Within DFT-r2SCAN, the (0001) surface of LaIr5 [P6/mmm] (ending in LaIr2 over 3 Ir) is found to have a workfunction of 4.17 eV. cubic NiSi2 (nickel disilicide) [#225] (spin-orbit: if heavy) was studied in isotropic Eliashberg theory in r²SCAN, where its superconducting critical temperature T_c (isotropic Migdal–Eliashberg, r2SCAN, with any spin–orbit coupling correction) equals 0.0 K. Within DFT-r2SCAN, Ba3NiRuIrO9 [P-3m1] is found to have a formation enthalpy of -1.98 eV atom⁻¹. monoclinic FePSe [#14] was studied in DFT-r2SCAN, where its C46 equals -21.9 GPa. orthorhombic NiRh4Pt5 [#47] was studied in DFT-r2SCAN, where its Ni 3d projected DOS at the Fermi level (states/eV per Ni atom) equals 1.34, its Rh 4d projected DOS at the Fermi level (states/eV per Rh atom) equals 1.72 and its Pt 5d projected DOS at the Fermi level (states/eV per Pt atom) equals 1.06. rhombohedral CsTlGa2Cl8 [#148] was studied in DFT-HSE06, where its calculated energy band gap equals 5.39 eV. Within r²SCAN+U+rVV10, trigonal ordered MnI0.5Br1.5 [#164] is found to have a maximum spin moment within an atomic sphere of 4.58 μ_B. Within DFT-r2SCAN, tetragonal Gd2MoO6 [#142] is found to have a linear strain along a (%) per 1% increase in volume of 0.38 and a per cent change in c-axis length for a unit-cell volume change of 1 per cent of 0.24. Within DFT-HSE06, tetragonal Sc3MgIn2 [#123] is found to have an average volume per atom of 22.4 Å³ per atom. The (010) surface of Mn3FeGe2 [Ibam] was studied in DFT-r2SCAN, where its surface energy σ equals 0.98 J m-2. Within MACE-MPA-0 (machine-learned potential), rhombohedral Ga2CO [#166] (on the lattice of Al2CO) is found to have a lowest Γ-point phonon frequency excluding acoustic modes (imaginary reported as negative) of 17.97 1/cm. Within PBEsol+DMFT, trigonal Ba2TiMnSe6 [#164] (+2.25% biaxial strain in the (0001) plane, other dimensions held) (remark: not the ground state) is found to have a max. long-lived d moment (PM state) of 3.178 μ_B and a largest unscreened (instantaneous) d-shell local moment of 3.410 μ_B. Within DFT-PBEsol, monoclinic SnPb4SeTe4 [#12] (+2% uniaxial strain along [001]) (remark: doubtful: the gap is so narrow that the bands may be crossed or inverted) is found to have a calculated energy band gap of 0.14 eV. Within DFT-r2SCAN, rhombohedral Ir3Pt [#166] is found to have a bulk resistivity times mean free path along the axis where the product is largest of 6.54 ×10⁻¹⁶ Ω m². tetragonal ordered In0.5Ga0.5As [#122] was studied in r²SCAN+rVV10, where its linear thermal expansion coefficient α_a at 300 K equals 6.1 ×10⁻⁶ K⁻¹, its thermal expansion coefficient along the b axis at 300 K equals 6.1 ×10⁻⁶ K⁻¹ and its linear thermal expansion coefficient along the c axis at 300 K equals 5.3 ×10⁻⁶ K⁻¹. triclinic C24H16Cu4N30 [#2] was studied in DFT-HSE06, where its calculated min. direct gap equals 2.05 eV. Within r²SCAN+rVV10, tetragonal Ra2H2Te [#139] (at 300 K) is found to have a wavenumber below which modes carry 50% of the heat in a polycrystal with 100 nm grains of 51 1/cm and a wavenumber below which modes carry 90% of the heat in a polycrystal with 100 nm grains of 80 1/cm. cubic Hf7RhPd16Sn8 [#225] was studied in DFT-r2SCAN, where its average volume per atom equals 17.4 Å³ per atom. Within r²SCAN+rVV10 with HSE06 band edges, SrTiO3 (100) covered by YCuS2 (100) is found to have a valence band step from SrTiO3 to YCuS2 of 2.69 eV and a conduction band step from SrTiO3 to YCuS2 of 2.01 eV. rhombohedral MgZn4SeTe4 [#160] (at 1 GPa) was studied in DFT-r2SCAN, where its lowest Γ-point phonon frequency excluding acoustic modes (imaginary reported as negative) equals 27.24 1/cm, its average electronic part of the relative permittivity equals 6.986 and its orientationally averaged refractive index in the long-wavelength limit equals 2.643. Within DFT-r2SCAN, orthorhombic ordered ScSb0.75As0.25 [#65] is found to have a colour parameter L* of 71, an a* value of 3, a color parameter b* of -4 and a chroma in the CIE L*a*b* colour space of 5. Within DFT-r2SCAN, orthorhombic Ga5Al3NSb7 [#25] is found to have an electronic DOS in a window of about ±0.4 eV centered on the Fermi energy of 0.114 states/eV per atom. Within PBE0+SOC, orthorhombic RbNa2AgS2 [#58] is found to have an average volume per atom of 29.2 Å³ per atom. Within DFT-HSE06, a B atom occupying a Si lattice site (BSi) in cubic Li2MgSi [#215] is found to have a (1-/0) charge transition level above the VBM of 0.00 eV and a (1-/0) charge transition level below the CBM of 0.49 eV.